First-principles data

- Ba5RhAu2 (Pbam): DFT-r2SCAN Ba 5d projected DOS at the Fermi level (states/eV per Ba atom) 0.79, Rh 4d projected DOS at the Fermi level (states/eV per Rh atom) 0.11, Au 5d projected DOS at the Fermi level (states/eV per Au atom) 0.031
- Tb4Sb3 (I-43d, No. 220): r2SCAN+rVV10 Tb 5d projected DOS at the Fermi level (states/eV per Tb atom) 1.36, Sb 5s projected DOS at the Fermi level (states/eV per Sb atom) 0.009, Sb 5p projected DOS at the Fermi level (states/eV per Sb atom) 0.15
- Ti2Nb6Mo (P-1): DFT-r2SCAN Ti 3d projected DOS at the Fermi level (states/eV per Ti atom) 1.59, Nb 4d projected DOS at the Fermi level (states/eV per Nb atom) 0.94, Mo 4d projected DOS at the Fermi level (states/eV per Mo atom) 0.67
- K3In2Bi2 (Immm, No. 71): r2SCAN+rVV10 In 5s projected DOS at the Fermi level (states/eV per In atom) 0.010, In 5p projected DOS at the Fermi level (states/eV per In atom) 0.47, Bi 6s projected DOS at the Fermi level (states/eV per Bi atom) 0.009, Bi 6p projected DOS at the Fermi level (states/eV per Bi atom) 0.22
- La3Pd2ZnIn3 (P-62m): DFT-r2SCAN La 5d projected DOS at the Fermi level (states/eV per La atom) 0.62, La 4f projected DOS at the Fermi level (states/eV per La atom) 0.077, Pd 4d projected DOS at the Fermi level (states/eV per Pd atom) 0.11, Zn 3d projected DOS at the Fermi level (states/eV per Zn atom) 0.007, In 5s projected DOS at the Fermi level (states/eV per In atom) 0.028, In 5p projected DOS at the Fermi level (states/eV per In atom) 0.42
- MgInGa4 (Immm, No. 71): DFT-r2SCAN In 5s projected DOS at the Fermi level (states/eV per In atom) 0.15, In 5p projected DOS at the Fermi level (states/eV per In atom) 0.22, Ga 4s projected DOS at the Fermi level (states/eV per Ga atom) 0.080, Ga 4p projected DOS at the Fermi level (states/eV per Ga atom) 0.29
- SrTaO3 (Imma): DFT-r2SCAN Sr 4d projected DOS at the Fermi level (states/eV per Sr atom) 0.062, Ta 5d projected DOS at the Fermi level (states/eV per Ta atom) 0.89, O 2p projected DOS at the Fermi level (states/eV per O atom) 0.046
- Y3Pd8Cu (R3m): DFT-r2SCAN Y 4d projected DOS at the Fermi level (states/eV per Y atom) 0.42, Pd 4d projected DOS at the Fermi level (states/eV per Pd atom) 0.40, Cu 3d projected DOS at the Fermi level (states/eV per Cu atom) 0.049
- Y2RhIrSi4 (Amm2, No. 38): DFT-r2SCAN Y 4d projected DOS at the Fermi level (states/eV per Y atom) 0.56, Rh 4d projected DOS at the Fermi level (states/eV per Rh atom) 0.31, Ir 5d projected DOS at the Fermi level (states/eV per Ir atom) 0.32, Si 3p projected DOS at the Fermi level (states/eV per Si atom) 0.26
- Ni6GaAs (P4/mmm, No. 123): DFT-r2SCAN Ni 3d projected DOS at the Fermi level (states/eV per Ni atom) 0.70, Ga 4s projected DOS at the Fermi level (states/eV per Ga atom) 0.020, Ga 4p projected DOS at the Fermi level (states/eV per Ga atom) 0.046, As 4s projected DOS at the Fermi level (states/eV per As atom) 0.003, As 4p projected DOS at the Fermi level (states/eV per As atom) 0.13
- HfNb2In (P4/mmm): DFT-r2SCAN Hf 5d projected DOS at the Fermi level (states/eV per Hf atom) 0.93, Nb 4d projected DOS at the Fermi level (states/eV per Nb atom) 1.20, In 5s projected DOS at the Fermi level (states/eV per In atom) 0.029, In 5p projected DOS at the Fermi level (states/eV per In atom) 0.29
- BiRhGeO6 (P-31c, No. 163): DFT-r2SCAN Bi 6s projected DOS at the Fermi level (states/eV per Bi atom) 0.018, Bi 6p projected DOS at the Fermi level (states/eV per Bi atom) 0.022, Rh 4d projected DOS at the Fermi level (states/eV per Rh atom) 0.66, Ge 4s projected DOS at the Fermi level (states/eV per Ge atom) 0.004, Ge 4p projected DOS at the Fermi level (states/eV per Ge atom) 0.013, O 2p projected DOS at the Fermi level (states/eV per O atom) 0.12
- PuNi2GeH (Cmcm): DFT-r2SCAN Pu 6d projected DOS at the Fermi level (states/eV per Pu atom) 0.34, Pu 5f projected DOS at the Fermi level (states/eV per Pu atom) 1.27, Ni 3d projected DOS at the Fermi level (states/eV per Ni atom) 0.37, Ge 4s projected DOS at the Fermi level (states/eV per Ge atom) 0.016, Ge 4p projected DOS at the Fermi level (states/eV per Ge atom) 0.30, H 1s projected DOS at the Fermi level (states/eV per H atom) 0.023
- BaSc4In5 (P4/mmm, No. 123): DFT-r2SCAN Ba 5d projected DOS at the Fermi level (states/eV per Ba atom) 0.66, Sc 3d projected DOS at the Fermi level (states/eV per Sc atom) 0.92, In 5s projected DOS at the Fermi level (states/eV per In atom) 0.054, In 5p projected DOS at the Fermi level (states/eV per In atom) 0.26
- Y3Hf3Rh9Si2 (P-62m, No. 189): DFT-r2SCAN Y 4d projected DOS at the Fermi level (states/eV per Y atom) 0.20, Hf 5d projected DOS at the Fermi level (states/eV per Hf atom) 0.18, Rh 4d projected DOS at the Fermi level (states/eV per Rh atom) 0.19, Si 3p projected DOS at the Fermi level (states/eV per Si atom) 0.17
- BaCa4Ge3 (P4/mmm): DFT-r2SCAN Ba 5d projected DOS at the Fermi level (states/eV per Ba atom) 0.19, Ca 3d projected DOS at the Fermi level (states/eV per Ca atom) 0.30, Ge 4s projected DOS at the Fermi level (states/eV per Ge atom) 0.015, Ge 4p projected DOS at the Fermi level (states/eV per Ge atom) 0.38
- Y2NiPt4Ga3 (P-4m2): DFT-r2SCAN Y 4d projected DOS at the Fermi level (states/eV per Y atom) 0.57, Ni 3d projected DOS at the Fermi level (states/eV per Ni atom) 0.92, Pt 5d projected DOS at the Fermi level (states/eV per Pt atom) 0.22, Ga 4s projected DOS at the Fermi level (states/eV per Ga atom) 0.062, Ga 4p projected DOS at the Fermi level (states/eV per Ga atom) 0.37
- Co7Ge3 (C2/m, No. 12): DFT-r2SCAN Co 3d projected DOS at the Fermi level (states/eV per Co atom) 0.59, Ge 4s projected DOS at the Fermi level (states/eV per Ge atom) 0.042, Ge 4p projected DOS at the Fermi level (states/eV per Ge atom) 0.18
- Hf2NiP2 (P63/mmc, No. 194): DFT-r2SCAN Hf 5d projected DOS at the Fermi level (states/eV per Hf atom) 0.26, Ni 3d projected DOS at the Fermi level (states/eV per Ni atom) 0.075, P 3p projected DOS at the Fermi level (states/eV per P atom) 0.029
- Zr4Fe2Al5 (P2/m, No. 10): DFT-r2SCAN Zr 4d projected DOS at the Fermi level (states/eV per Zr atom) 0.67, Fe 3d projected DOS at the Fermi level (states/eV per Fe atom) 0.50, Al 3p projected DOS at the Fermi level (states/eV per Al atom) 0.25
- La3NiPt3 (Imm2, No. 44): DFT-r2SCAN La 5d projected DOS at the Fermi level (states/eV per La atom) 0.85, La 4f projected DOS at the Fermi level (states/eV per La atom) 0.075, Ni 3d projected DOS at the Fermi level (states/eV per Ni atom) 0.65, Pt 5d projected DOS at the Fermi level (states/eV per Pt atom) 0.21
- PdAu14As (Amm2, No. 38): DFT-r2SCAN Pd 4d projected DOS at the Fermi level (states/eV per Pd atom) 0.45, Au 5d projected DOS at the Fermi level (states/eV per Au atom) 0.10, As 4s projected DOS at the Fermi level (states/eV per As atom) 0.072, As 4p projected DOS at the Fermi level (states/eV per As atom) 0.78
- Ag6GeO4(SeO4) (I41/amd, No. 141): DFT-r2SCAN Ag 4d projected DOS at the Fermi level (states/eV per Ag atom) 0.034, Ge 4s projected DOS at the Fermi level (states/eV per Ge atom) 0.003, Ge 4p projected DOS at the Fermi level (states/eV per Ge atom) 0.00, Se 4p projected DOS at the Fermi level (states/eV per Se atom) 0.00, O 2p projected DOS at the Fermi level (states/eV per O atom) 0.023
- Zr6Rh5Cu (Immm, No. 71): DFT-r2SCAN Zr 4d projected DOS at the Fermi level (states/eV per Zr atom) 1.07, Rh 4d projected DOS at the Fermi level (states/eV per Rh atom) 0.77, Cu 3d projected DOS at the Fermi level (states/eV per Cu atom) 0.16
- Ni3Sn2Se2 (R-3m, No. 166): DFT-r2SCAN Ni 3d projected DOS at the Fermi level (states/eV per Ni atom) 0.67, Sn 5s projected DOS at the Fermi level (states/eV per Sn atom) 0.19, Sn 5p projected DOS at the Fermi level (states/eV per Sn atom) 0.19, Se 4p projected DOS at the Fermi level (states/eV per Se atom) 0.35
- BaCa3Rh (P1): DFT-r2SCAN Ba 5d projected DOS at the Fermi level (states/eV per Ba atom) 0.89, Ca 3d projected DOS at the Fermi level (states/eV per Ca atom) 0.44, Rh 4d projected DOS at the Fermi level (states/eV per Rh atom) 0.18
- Cu6AuGa2 (Immm): DFT-r2SCAN Cu 3d projected DOS at the Fermi level (states/eV per Cu atom) 0.099, Au 5d projected DOS at the Fermi level (states/eV per Au atom) 0.087, Ga 4s projected DOS at the Fermi level (states/eV per Ga atom) 0.097, Ga 4p projected DOS at the Fermi level (states/eV per Ga atom) 0.49
- Hf2NbN3 (C2/m, No. 12): DFT-r2SCAN Hf 5d projected DOS at the Fermi level (states/eV per Hf atom) 0.35, Nb 4d projected DOS at the Fermi level (states/eV per Nb atom) 0.83, N 2p projected DOS at the Fermi level (states/eV per N atom) 0.11
- NiAs-type PdSb: DFT-r2SCAN Pd 4d projected DOS at the Fermi level (states/eV per Pd atom) 0.24, Sb 5s projected DOS at the Fermi level (states/eV per Sb atom) 0.095, Sb 5p projected DOS at the Fermi level (states/eV per Sb atom) 0.43
- Ti6Ga2C (P-62m, No. 189): DFT-r2SCAN Ti 3d projected DOS at the Fermi level (states/eV per Ti atom) 0.72, Ga 4s projected DOS at the Fermi level (states/eV per Ga atom) 0.008, Ga 4p projected DOS at the Fermi level (states/eV per Ga atom) 0.14, C 2p projected DOS at the Fermi level (states/eV per C atom) 0.027
- TaRuRhIn (F-43m, No. 216): DFT-r2SCAN Ta 5d projected DOS at the Fermi level (states/eV per Ta atom) 0.49, Ru 4d projected DOS at the Fermi level (states/eV per Ru atom) 0.62, Rh 4d projected DOS at the Fermi level (states/eV per Rh atom) 0.57, In 5s projected DOS at the Fermi level (states/eV per In atom) 0.015, In 5p projected DOS at the Fermi level (states/eV per In atom) 0.20
- PtS-type PtO: DFT-r2SCAN Pt 5d projected DOS at the Fermi level (states/eV per Pt atom) 0.19, O 2p projected DOS at the Fermi level (states/eV per O atom) 0.024